Calculated properties

In the lab, ThP (Fm-3m) shows a formation enthalpy of -361.3 kJ/mol, or -1.872 eV/atom (298 K, relative to white phosphorus). When NaCl-type thorium monophosphide is calculated with r²SCAN, the E$_{form}$ is -1.74 eV/atom.